8H-carborundum, cobalt-for-silicon substitution (CoSi), 2b site (1/3, 2/3, 0.12); r2SCAN with HSE06 band edges; ZPL for capture of a valence-band hole (initial charge state 0) 1.35 eV; Franck-Condon shift d_FC for capture of a hole by a center of charge 0 0.27 eV; mean phonon energy ħω for hole capture at q = 0 86 meV; lower bound to the Huang-Rhys S factor for hole capture at a centre in charge state 0 3.1; classical activation energy for non-radiative capture of a hole by the defect with charge 0 1.09 eV; peak emission energy E_em for hole capture at charge 0 (if radiative) 1.08 eV
α-sodium monouranate; r²SCAN; sodium electric field gradient (V_zz) -0.60 ×10²¹ V/m²; EFG asymmetry parameter η at the Na site 0.60; Na NQCC (absolute value) 1.51 MHz; highest nuclear quadrupole resonance frequency of sodium 0.800 MHz; uranium electric field gradient (V_zz) -84.3 ×10²¹ V/m²; EFG asymmetry parameter η at the U site 0.12